Task: estimate the LDA result for AlGa4InP6 in P3m1.
Answer: unit cell volume (12 atoms) 249.5 Å³

Q: What does r2SCAN+rVV10 give for Bi4GeSe7 in P-3m1?
A: The unit cell volume is 334.6 Å³ and the number of formula units Z is 1.

Task: estimate the r2SCAN+rVV10 result for KI5O13 in P1.
Answer: unit cell volume (Z = 1) 302.3 Å³

Q: What does r²SCAN give for La3AgGeS7 in P63?
A: The unit cell volume (24 atoms) is 560.0 Å³.

Task: estimate the r²SCAN result for pyrochlore calcium pyroantimonate.
Answer: unit cell volume 1107 Å³, number of atoms in the cell 88 and volume per atom 12.58 Å³

Q: What does r2SCAN+U+rVV10 give for ReFeF7 in C2/m?
A: The unit cell volume (Z = 4) is 500.8 Å³ and the volume per atom is 13.91 Å³.

Task: estimate the GGA-PBE result for Ga2Sc in Imma.
Answer: unit cell volume 217.9 Å³, number of formula units Z 4 and volume per atom 18.16 Å³

Q: What does r2SCAN+rVV10 give for VS2 (vanadium disulfide) in C2/m?
A: The unit cell volume (12 atoms) is 217.0 Å³.

Task: estimate the HSE result for TaGaCa2O6 in R-3.
Answer: unit cell volume (hexagonal axes, 30 atoms) 346.5 Å³

Task: estimate the r²SCAN result for CrO3 in Ama2.
Answer: unit cell volume 235.5 Å³ and number of formula units Z 4

Q: What does r²SCAN give for Bi2Dy4S9 in Pnma?
A: The unit cell volume is 1344 Å³ and the number of atoms in the cell is 60.

Task: estimate the r2SCAN+rVV10 result for RbCrSnTe3 in P21/m.
Answer: unit cell volume (12 atoms) 402.4 Å³

Q: What does r²SCAN give for Zr4CSb2As in P-3m1?
A: The unit cell volume is 161.5 Å³ and the number of atoms in the cell is 8.

Task: estimate the r2SCAN-L result for ZrTiCu in P4/nmm.
Answer: unit cell volume (Z = 2) 103.6 Å³ and volume per atom 17.27 Å³

Q: What does r²SCAN give for InPaO3 in Pm-3m?
A: The unit cell volume (5 atoms) is 83.75 Å³.

Q: What does rev-vdW-DF2 give for GeSc2S2Te2 in R3m?
A: The unit cell volume (hexagonal axes) is 551.7 Å³ and the number of formula units Z is 3.